Computed values

| Crystal | Space group | System | Theory | Remark | Result | measured |
|---|---|---|---|---|---|---|
| cesium vanadium iodide CsVI$_{3}$ | P6$_{3}$/mmc, #194 | - | r²SCAN+U+rVV10 | - | one-dimensional rms displacement of Cs atoms at 0 K 0.057 angstrom; one-dimensional rms displacement of V atoms at 0 K 0.050 angstrom; one-dimensional rms displacement of I atoms at 0 K 0.047 angstrom | - |
| Cs1 Fe1 O8 S2 | P$\bar{3}$, #147 | at 300 K | r²SCAN+U | - | median phonon mean free path for heat conduction 5.7 nm; median group velocity v$_{g}$ of the heat carriers 2.4 km s⁻¹; thermal-conductivity-weighted median phonon lifetime 3.0 ps | - |
| bornhardtite (tricobalt tetraselenide) | - | - | DFT-HSE06 | - | ε$_{inf}$ 13.6; optical refractive index 3.68; linear birefringence 0.000; sub-gap reflectivity R 0.328; electronic polarizability α$_{e}$ 24.0 Å³ per formula unit | - |
| HfAg5 | P4/mmm | +2% biaxial strain in the (001) plane | DFT-r2SCAN | - | softest optical mode frequency at q = 0 (negative if unstable) 56.89 cm-1 | - |
| GaAlSb2 | Pca21 | Sn substituting for Ga, 1 in 8 | DFT-r2SCAN | - | a 7.565 angstrom; lattice parameter b 7.567 angstrom; lattice parameter c 7.567 angstrom; volumetric strain based on volume per atom 1.162 % | - |
| Cu2 Ge1 Mg1 Te4 | I$\bar{4}$2m, #121 | at 300 K | r²SCAN+rVV10 | - | lattice thermal conductivity 6.2 W/mK; lattice thermal conductivity without isotope scattering 6.3 W/mK; phonon thermal conductivity for a grain size of 100 nm 3.0 W/mK; lattice thermal diffusivity 4.4 mm²/s; volumetric heat capacity at constant volume 1.41 MJ/(m³ K); heat-capacity-weighted relative anharmonic linewidth (% of phonon frequency) 1.3 | - |
| gallium(III) fluoride (GaF$_{3}$) | R$\bar{3}$c, #167 | at 600 K | DFT-r2SCAN | - | third- to second-order force ratio F$_{3}$/F$_{2}$ in percent at classical thermal displacements 24; four-phonon percentage of the total scattering rate of heat-carrying phonons 14; percentage contribution of tunneling to thermal conductivity 11 | - |
| Fr1 O8 Pt1 S2 | P$\bar{1}$, #2 | - | DFT-r2SCAN | - | energy offset ΔE to the next same-spin valence band 0.12 eV | - |
| intermetallic ScZr$_{2}$Ru$_{4}$Ga | R$\bar{3}$m, #166 | - | DFT-r2SCAN | - | resistivity–mean free path product along the worst axis 15.3 ×10⁻¹⁶ Ω m² | - |
| barium cobalt indium oxide BaCo$_{4}$InO$_{7}$ | P1, #1 | - | r²SCAN+U | - | elastic stiffness constant C$_{24}$ -2.2 GPa; elastic stiffness constant C$_{25}$ 0.0 GPa; elastic stiffness constant C$_{26}$ 0.0 GPa; elastic stiffness constant C$_{34}$ 1.2 GPa; elastic stiffness constant C$_{35}$ 0.9 GPa; elastic stiffness constant C$_{36}$ -2.3 GPa | - |
| lanthanum bismuth arsenide La$_{2}$BiAs | P6$_{3}$/mmc, #194 | - | r²SCAN+rVV10 | - | R(450 nm) 37 %; R(550 nm) 38 %; R(633 nm) 35 %; R(650 nm) 35 % | - |
| Ca2 N8 Si5 | Cc, #9 | - | DFT-r2SCAN | - | elastic stiffness constant C$_{46}$ -6.0 GPa | - |
| B4 Ca1 S7 | Pmn2$_{1}$, #31 | Si$_{B}$, site 4b at 0.12 0.67 0.37, in the growth that favours it most | r²SCAN with HSE06 band edges | - | ΔE$_{f}$(q = +1) with the Fermi energy at the VBM -0.34 eV; ΔE$_{f}$(q = -1) with the Fermi energy at the VBM 5.10 eV | - |
| cerium monosilicide (CeSi) | Cmcm, #63 | - | DFT-r2SCAN | - | calculated density 5.76 g/cm3; formation energy ΔE$_{cp}$ relative to the most competing phases -32 meV per atom; E$_{coh}$ 5.08 eV per atom; density of states at the Fermi energy 0.95 per eV per atom | CeSi (Pnma): density 5.67 g/cm³ (X-ray density) |
| D022 tantalum trialuminide | - | Nb$_{Al}$ (site 1 of 2), 1 in 27 | DFT-HSE06 | - | N(E) within ~0.4 eV of E$_{F}$ 0.179 states/eV per atom | - |
| calcium gallium ruthenium oxide Ca$_{2}$GaRuO$_{6}$ | P2$_{1}$/c, #14 | - | DFT-r2SCAN | - | Ru–O nearest-neighbor distance 1.95 angstrom; Ga–O nearest-neighbor distance 1.97 angstrom; Ca–O nearest-neighbor distance 2.32 angstrom | - |
| hafnium zirconium nitride HfZr$_{5}$N$_{5}$ | C2/m, #12 | (010) surface plane, HfZr$_{5}$N$_{5}$ termination above HfZr$_{5}$N$_{5}$ | DFT-r2SCAN | - | γ$_{surf}$ 1.6 J/m2 | - |
| Fe(110) on TaN-ended TaN(0001) (ε-TaN structure) | - | - | r²SCAN+rVV10 | - | ideal work of separation 3.25 J/m2; W$_{ad}$ (capped at 2γ_metal) 3.25 J/m2; contact angle 82 °; separation between the metal and substrate slabs 1.82 angstrom | - |
| Bi3 Se2 Te2 | C2/m, #12 | - | r²SCAN+rVV10 | - | free-carrier plasma frequency 3.84 eV; root-mean-square Fermi velocity 7.00 ×10⁵ m/s; figure of merit ρ$_{0λ}$ 25.8 ×10⁻¹⁶ Ω m²; lowest plasma frequency ω$_{p}$ 2.36 eV; largest principal value of ω$_{p}$ 5.13 eV; resistivity scaling figure of merit ρλ for the best axis 16.3 ×10⁻¹⁶ Ω m² | - |
| 4H-SiC channel with a Be$_{0.5}$Hf$_{0.5}$O$_{1.29}$N$_{0.14}$ dielectric | - | - | r²SCAN with hybrid band edges | a learned potential made the glass | valence band discontinuity (barrier for holes) 1.709 eV | - |
| strontium tin bromide SrSn$_{5}$Br$_{12}$ | C2/m, #12 | - | r²SCAN+rVV10 | - | energy above the convex hull 53 meV per atom; E$_{coh}$ 3.10 eV per atom; calculated density 4.42 g/cm3; ΔH$_{f}$ (incl. SOC) -1.034 eV per atom | - |
| double perovskite Ba$_{2}$YBiO$_{6}$(100) | Fm$\bar{3}$m, #225 | Ba$_{2}$O$_{2}$ termination above YBiO$_{4}$, from the bulk band edges | DFT-r2SCAN | - | surface electron affinity (EA) 1.8 eV | - |
| strontium zinc arsenide Sr$_{2}$ZnAs$_{2}$ | Cmc2$_{1}$, #36 | - | r²SCAN + SOC | The undoped crystal's own electrons and holes change the coefficient by 10 μV/K or more up to 10¹⁸ per cm³ at 900 K, and the second set's often at heavier doping and lower temperature too. Those values hang on the gap, and on giving electrons and holes the same relaxation time. r2SCAN usually makes a gap too narrow. HSE06 gives these bands a gap of 1.12 eV | intrinsic σ/τ along the a axis at 600 K 0.00080 ×10¹⁸ per Ω m s; intrinsic σ/τ along the a axis at 900 K 0.027 ×10¹⁸ per Ω m s; undoped conductivity σ along lattice vector b divided by scattering time τ at 600 K 0.00051 ×10¹⁸ per Ω m s; undoped conductivity σ along lattice vector b divided by scattering time τ at 900 K 0.013 ×10¹⁸ per Ω m s; σ$_{c}$/τ (undoped, 600 K) 0.00059 ×10¹⁸ per Ω m s; σ$_{c}$/τ (undoped, 900 K) 0.018 ×10¹⁸ per Ω m s | - |
| Ca1 Ga1 Ir1 O6 Sr1 | Cm, #8 | - | DFT-r2SCAN | - | computed band gap E$_{g}$ 0.0 eV | - |
| LiAlSi$_{2}$O$_{6}$·H$_{2}$O | P1, #1 | - | DFT-r2SCAN | signs depend on the cell's orientation | r11 Pockels coefficient 0.73 pm/V; r53 Pockels coefficient -0.47 pm/V; r31 Pockels coefficient -0.39 pm/V; r63 Pockels coefficient 0.32 pm/V; r23 Pockels coefficient 0.25 pm/V; r41 Pockels coefficient 0.23 pm/V | - |
| α-diterbium trisulfide | - | neutral V$_{S}$, site 4c at 0.27 0.25 0.2, S-rich | DFT-r2SCAN | - | formation enthalpy 2.2 eV | - |
| AgHgVO4 | C2 | holes | r²SCAN + SOC | - | Seebeck coefficient S at T = 900 K and doping concentration 1e+18 cm⁻³ 778 μV/K; Seebeck coefficient S at T = 900 K and doping concentration 1e+19 cm⁻³ 580 μV/K; Seebeck coefficient S at T = 900 K and doping concentration 1e+20 cm⁻³ 382 μV/K; Seebeck coefficient S at T = 900 K and doping concentration 1e+21 cm⁻³ 186 μV/K | - |
| AlAs(100) [F$\bar{4}$3m]/CaS(100) [Fm$\bar{3}$m] interface, fit 2 | - | - | r²SCAN+rVV10 | - | ideal work of separation 0.664 J/m2; shortest nearest-neighbor distance across the interface 2.28 angstrom; interfacial dipole shift 2.01 eV | - |
| copper magnesium rhodium sulfide Cu$_{2}$MgRh$_{4}$S$_{8}$ | R$\bar{3}$m, #166 | - | DFT-r2SCAN | - | largest ω$_{LO}$ among the polar modes 391 cm-1 | - |
| CsSmO2 | P63/mmc | positive charge carriers (holes) | r²SCAN + SOC | - | Seebeck coefficient S at T = 600 K and doping concentration 1e+18 cm⁻³ 846 μV/K; Seebeck coefficient S at T = 600 K and doping concentration 1e+19 cm⁻³ 647 μV/K; Seebeck coefficient S at T = 600 K and doping concentration 1e+20 cm⁻³ 450 μV/K; Seebeck coefficient S at T = 600 K and doping concentration 1e+21 cm⁻³ 258 μV/K | - |
| alacranite (As8S9) | P2/c | interstitial Li | r²SCAN+rVV10, against HSE06's band edges | - | donor transition level below the conduction band minimum 0.45 eV; acceptor charge transition level referenced to the VBM 2.08 eV; ionisation energy of the defect's deepest level with respect to the closer band edge 0.45 eV | - |
| zirconium molybdenum silicide Zr$_{2}$Mo$_{3}$Si$_{4}$ | P2$_{1}$/c, #14 | - | DFT-r2SCAN | - | Zr 4d projected DOS at the Fermi level (states/eV per Zr atom) 0.62; Mo 4d projected DOS at the Fermi level (states/eV per Mo atom) 1.14; Si 3p projected DOS at the Fermi level (states/eV per Si atom) 0.11 | - |